Simulation summary

r2SCAN meta-GGA run on B2CCeIr2 (I4/mmm) finished: average Bader volume of Ce = 17.6 Å^3, average Bader volume of Ir = 17.5 Å^3, average Bader volume of B = 4.9 Å^3, average Bader volume of C = 13.9 Å^3
r2SCAN meta-GGA run on Ga2Ru2Sc (P4/mbm) finished: average Bader volume of Sc = 10.8 Å^3, average Bader volume of Ru = 19.6 Å^3, average Bader volume of Ga = 12.8 Å^3
r2SCAN meta-GGA run on CmVS3 (Pnma) finished: mean Bader volume per curium atom = 18.4 Å^3, average Bader volume of V = 9.6 Å^3, average Bader volume of S = 22.1 Å^3
r²SCAN+U run on SrAg2PuCl8 (P-1) finished: average Bader volume of Ag = 20.7 Å^3, average Bader volume of Sr = 19.3 Å^3, average Bader volume of Pu = 18.4 Å^3, average Bader volume of Cl = 32.4 Å^3
r2SCAN meta-GGA run on AuIr3La2Si4 (P-4m2) finished: average Bader volume of La = 19.7 Å^3, average Bader volume of Ir = 23.5 Å^3, average Bader volume of Au = 21.2 Å^3, average Bader volume of Si = 12.6 Å^3
r²SCAN+U run on CdMoNpO6 (P4_2nm) finished: average Bader volume of Cd = 13.8 Å^3, average Bader volume of Np = 14.3 Å^3, average Bader volume of Mo = 10.7 Å^3, average Bader volume of O = 13.2 Å^3
r2SCAN meta-GGA run on CrV3W (C2/m) finished: average Bader volume of V = 12.1 Å^3, average Bader volume of W = 18.0 Å^3, average Bader volume of Cr = 12.5 Å^3
r2SCAN meta-GGA run on BiP2Sn (R-3m) finished: average Bader volume of Sn = 19.9 Å^3, average Bader volume of Bi = 24.0 Å^3, average Bader volume of P = 23.9 Å^3
r2SCAN meta-GGA run on CsTl (Fddd) finished: average Bader volume of Cs = 47.9 Å^3, average Bader volume of Tl = 49.5 Å^3
r2SCAN meta-GGA run on Ag4Sc3Sn4 (Immm) finished: average Bader volume of Sc = 13.7 Å^3, average Bader volume of Ag = 21.3 Å^3, average Bader volume of Sn = 28.1 Å^3
r²SCAN+rVV10 run on As3Se2 (R-3m) finished: average Bader volume of As = 20.4 Å^3, average Bader volume of Se = 25.6 Å^3
r²SCAN+rVV10 run on Ce2K2S6V (C2/m) finished: average Bader volume of K = 21.8 Å^3, average Bader volume of Ce = 18.5 Å^3, average Bader volume of V = 11.0 Å^3, average Bader volume of S = 32.1 Å^3
r²SCAN+U run on AgMo3O14P2 (P2_1/m) finished: average Bader volume of Ag = 19.2 Å^3, average Bader volume of Mo = 9.6 Å^3, average Bader volume of P = 2.7 Å^3, average Bader volume of O = 14.5 Å^3
r2SCAN meta-GGA run on AgCu9 (Cmmm) finished: average Bader volume of Cu = 11.7 Å^3, average Bader volume of Ag = 15.4 Å^3
r²SCAN+rVV10 run on sodium astatide (Fm-3m) finished: average Bader volume of Na = 10.5 Å^3, average Bader volume of At = 60.9 Å^3
r2SCAN meta-GGA run on PdS6Ta3 (P6_3/mcm) finished: average Bader volume of Pd = 16.0 Å^3, average Bader volume of Ta = 12.9 Å^3, average Bader volume of S = 21.3 Å^3
r²SCAN+rVV10 run on AgCl6CsSn (P312) finished: average Bader volume of Cs = 38.8 Å^3, average Bader volume of Ag = 19.7 Å^3, average Bader volume of Sn = 12.5 Å^3, average Bader volume of Cl = 32.3 Å^3
r2SCAN meta-GGA run on AlBaGe (P-6m2) finished: average Bader volume of Ba = 29.6 Å^3, average Bader volume of Al = 17.0 Å^3, average Bader volume of Ge = 38.7 Å^3
r2SCAN meta-GGA run on AgCs2F6Lu (Fm-3m) finished: average Bader volume of Cs = 33.7 Å^3, average Bader volume of Ag = 19.2 Å^3, average Bader volume of Lu = 11.5 Å^3, average Bader volume of F = 15.6 Å^3
r²SCAN+U run on MgGa2V3O8 (C2/m) finished: average Bader volume of Mg = 4.4 Å^3, average Bader volume of Ga = 8.8 Å^3, average Bader volume of V = 8.2 Å^3, average Bader volume of O = 12.4 Å^3
r2SCAN meta-GGA run on InNi2Pt9 (P4/mmm) finished: average Bader volume of Ni = 9.9 Å^3, average Bader volume of Pt = 16.3 Å^3, average Bader volume of In = 12.5 Å^3
r2SCAN meta-GGA run on PdRuSb2Ti2 (I-42d) finished: average Bader volume of Ti = 11.3 Å^3, average Bader volume of Ru = 21.7 Å^3, average Bader volume of Pd = 21.6 Å^3, average Bader volume of Sb = 24.9 Å^3
r2SCAN meta-GGA run on Ca2N3Ta (Cmce) finished: average Bader volume of Ca = 13.1 Å^3, average Bader volume of Ta = 12.1 Å^3, average Bader volume of N = 18.5 Å^3
r²SCAN+rVV10 run on TaS2 (R-3m) finished: average Bader volume of Ta = 12.1 Å^3, average Bader volume of S = 23.5 Å^3
r2SCAN meta-GGA run on GeSi64 (P-43m) finished: average Bader volume of Ge = 16.0 Å^3, average Bader volume of Si = 20.1 Å^3
r²SCAN+U run on MnTiV4O12 (C2) finished: average Bader volume of Mn = 10.8 Å^3, average Bader volume of Ti = 6.8 Å^3, average Bader volume of V = 7.7 Å^3, average Bader volume of O = 16.1 Å^3
r2SCAN meta-GGA run on Co3GaHf2 (P6_3/mmc) finished: average Bader volume of Hf = 14.0 Å^3, average Bader volume of Co = 14.1 Å^3, average Bader volume of Ga = 15.4 Å^3
r2SCAN meta-GGA run on B3Cr2 (Cmcm) finished: average Bader volume of Cr = 8.5 Å^3, average Bader volume of B = 7.6 Å^3
r²SCAN+rVV10 run on C10H16N2O3S4 (C2/c) finished: average Bader volume of C = 9.6 Å^3, average Bader volume of H = 5.2 Å^3, average Bader volume of O = 15.3 Å^3, average Bader volume of N = 9.7 Å^3, average Bader volume of S = 27.1 Å^3
r²SCAN+U run on In2PuCl6 (P21/c) finished: average Bader volume of In = 31.8 Å^3, average Bader volume of Pu = 17.9 Å^3, average Bader volume of Cl = 33.6 Å^3
r2SCAN meta-GGA run on Lu2Zn17 (P6_3/mmc) finished: average Bader volume of Lu = 16.0 Å^3, average Bader volume of Zn = 15.1 Å^3
r2SCAN meta-GGA run on AuCeIn (P-62m) finished: average Bader volume of Ce = 22.2 Å^3, average Bader volume of Au = 28.4 Å^3, average Bader volume of In = 23.7 Å^3